First-principles data

tetragonal Fe2LiSiP (I4mm)
functional: r²SCAN+rVV10
calculated band gap: 0.00 eV

tetragonal GaCd2NaS4 (I-42m)
functional: HSE06
calculated band gap: 2.77 eV